Computed values

compound & symmetry & case & method & mean isomer shift against EuF3 [mm/s] \\
\hline
Eu$_{4}$K$_{2}$Na$_{2}$O$_{13}$Ta$_{2}$ & No. 15 & 151Eu Mössbauer resonance & r2SCAN meta-GGA & 1.0 \\